Simulation summary

intermetallic LaZn2In2 (I4/mmm) | DFT (r2SCAN) | real part ε_1 of the complex permittivity for 633 nm light: -1.5 | imaginary part of the dielectric constant at a wavelength of 633 nm: 26
iron rhodium silicide (FeRhSi) (P4/nmm) | DFT (r2SCAN) | real part ε_1 of the complex permittivity for 633 nm light: 4.2 | imaginary part of the dielectric constant at a wavelength of 633 nm: 23
intermetallic Mg2ZnGa9 (P4/mmm) | DFT (r2SCAN) | real part ε_1 of the complex permittivity for 633 nm light: -51 | imaginary part of the dielectric constant at a wavelength of 633 nm: 21
intermetallic Ti2MoGa (P4/mmm) | DFT (r2SCAN) | real part ε_1 of the complex permittivity for 633 nm light: 8.1 | imaginary part of the dielectric constant at a wavelength of 633 nm: 27
PdN2Se (Cmcm) | r²SCAN+rVV10 | real part ε_1 of the complex permittivity for 633 nm light: 0.17 | imaginary part of the dielectric constant at a wavelength of 633 nm: 6.2
Pd3Au3Te8 (R-3m) | r²SCAN+rVV10 | real part ε_1 of the complex permittivity for 633 nm light: -1.1 | imaginary part of the dielectric constant at a wavelength of 633 nm: 13
Mg3In2Ga (Cmmm) | DFT (r2SCAN) | real part ε_1 of the complex permittivity for 633 nm light: -20 | imaginary part of the dielectric constant at a wavelength of 633 nm: 35
La2Mg2Ru (I4/mmm) | DFT (r2SCAN) | real part ε_1 of the complex permittivity for 633 nm light: -6.7 | imaginary part of the dielectric constant at a wavelength of 633 nm: 22
silver sulfide (Ag5S) (Cmmm) | DFT (r2SCAN) | real part ε_1 of the complex permittivity for 633 nm light: 1.9 | imaginary part of the dielectric constant at a wavelength of 633 nm: 18
Ti6C2ON3 (C2/m) | DFT (r2SCAN) | real part ε_1 of the complex permittivity for 633 nm light: -7.0 | imaginary part of the dielectric constant at a wavelength of 633 nm: 6.6
lanthanum actinium thorium antimonide (LaAcTh2Sb4) (P2/m) | r²SCAN+rVV10 | real part ε_1 of the complex permittivity for 633 nm light: 11 | imaginary part of the dielectric constant at a wavelength of 633 nm: 6.3
intermetallic Hf2AuZn16 (R3m) | DFT (r2SCAN) | real part ε_1 of the complex permittivity for 633 nm light: 5.3 | imaginary part of the dielectric constant at a wavelength of 633 nm: 27